DFT results

r2SCAN+rVV10 predicts that In3Nd2O9Y in P6_3cm (remark: 4f moments left out) has a magnetic moment of 0.00 μB/formula unit.